Calculated properties

## ordered Ga0.4Al0.6P (space group Cm)
DFT (PBEsol) results
volume per atom: 20.3 Å^3/atom

## Al2CuIr2MnZr2 (space group P-4m2)
DFT (r2SCAN) results
absolute value of the spin moment μS at the Mn site (SOC included): 3.73 Bohr magnetons

## VN (space group I41md)
DFT (PBEsol) results
K0: 364 GPa
measured: VN (B1, Fm-3m): bulk modulus 268 GPa (film on MgO substrate, may not reflect bulk value)

## Ir3Cu3V2 (space group P-6m2), constrained to the V2Ru3Ir3 lattice
DFT (PBEsol) results
N(E) within ~0.2 eV of EF: 0.735 states/eV per atom

## PdAgZn4 (space group F-43m)
DFT (r2SCAN) results
principal EFG component Vzz at the Pd site: 0.00 ×10²¹ V/m²
principal EFG component Vzz at the Ag site: 0.00 ×10²¹ V/m²
principal EFG component Vzz at the Zn site: -3.68 ×10²¹ V/m²
electric field gradient asymmetry η at the zinc nucleus: 0.00
unsigned quadrupole coupling constant (QCC) of Zn: 10.8 MHz
maximum zinc nuclear quadrupole resonance (NQR) frequency: 3.25 MHz

## Al4Nb3 (space group I4/mmm)
DFT (r2SCAN) results
N(E) within ~0.2 eV of EF: 0.673 states/eV per atom

## InAsS3 (space group Pnma), Fe atom occupying an As lattice site, optimal growth conditions for forming the defect
r2SCAN+rVV10 with HSE06 band edges results
defect formation energy with EF halfway between the VBM and CBM: 1.18 eV

## BeLiAs (space group P63/mmc)
DFT (PBEsol) results
lowest optical phonon frequency at Γ (imaginary shown as negative): -103.3 1/cm

## Nb2LaRb2O7Cl (space group P4/mmm)
hybrid DFT (HSE06) results
calculated bandgap: 2.90 eV

## YbHCl (space group P4/nmm)
DFT (r2SCAN) results
Pugh's ductility index (B/G): 1.56
longitudinal wave speed cL: 3.57 km/s
transverse sound velocity: 2.10 km/s
average speed of sound: 2.33 km/s
TD: 274 K
amorphous limit of the lattice thermal conductivity: 0.68 W/(m K)

## Rh2NiY (space group R-3m)
DFT (r2SCAN) results
Ni–Rh nearest-neighbor distance: 2.50 Å
Y–Rh nearest-neighbor distance: 2.98 Å
Y–Ni nearest-neighbor distance: 3.02 Å

## Os2RbO8 (space group P-1)
r2SCAN+rVV10 results
magnetic moment at the Os site: 0.16 Bohr magnetons

## InPd2Ba (space group P63/mmc)
DFT (r2SCAN) results
real part of the dielectric function at 633 nm: -3.2
ε2 at 633 nm: 7.6

## Ti (space group P6/mmm), uniaxially strained by -1.5% along [0001]
DFT (r2SCAN) results
N(E) within ~0.2 eV of EF: 0.830 states/eV per atom
⟨vF⟩: 2.133 10⁵ m/s
total energy per atom referenced to zero strain: 3.019 meV per atom
tension-positive uniaxial stress: -3.937 GPa

## MnAlTeO6 (space group C2/c)
r2SCAN+U results
magnetic moment at the Mn site: 3.46 Bohr magnetons

## La4Ba3S9 (space group R3)
DFT (PBEsol) results
conduction-band effective mass: 1.17 m₀

## ordered Hf2Mo0.5W0.5Pb (space group P4/mmm), +3% (100) biaxial strain
DFT (PBEsol) results
N(E) within ~0.2 eV of EF: 0.532 states/eV per atom
average in-plane stress (tensile positive): 3.513 GPa

## C11H7N5 (space group Cc)
r2SCAN+rVV10 results
hole effective mass mh* at 6° from [001]: 1.7 m₀
mh* (6° from a*): 5.0 m₀

## MgCdSi2P4 (space group I-4), at 300 K
DFT (r2SCAN) results
percentage ratio of third-order to harmonic forces under classical thermal sampling: 16
four-phonon share of heat-carrying phonon scattering in per cent: 8
off-diagonal contribution to lattice thermal conductivity in percent: 1

## AlBO3 (space group Pna21)
DD-r2SCANH results
calculated bandgap: 10.86 eV

## tetragonal BaSrTi2O6 (110) [perovskite (100)]/orthorhombic Bi2TeO6 (010) junction
r2SCAN+rVV10 results
work of separation W_sep: 1.65 J m⁻²
minimum distance across the interface d_min: 1.97 Å
interface dipole: -0.579 eV

## InPtMg5 (space group P4/mmm)
DFT (r2SCAN) results
interband ε2 at 3 eV: 9.2
interband ε2 at 5 eV: 2.4

## PbCaF4 (space group P4/mmm)
DFT (LDA) results
conduction-band effective mass: 0.82 m₀

## NpPdCaO6 (space group P-31c)
DFT (r2SCAN) results
conduction-band density-of-states effective mass: 13 m₀
effective DOS Nc (T = 300 K): 1.2e+21 cm⁻³
energy offset of the next same-spin conduction band: 0.00 eV
E_CBM(opposite spin) − E_CBM: 0.02 eV
valence-band density-of-states effective mass: 32 m₀
Nv at 300 K: 4.5e+21 cm⁻³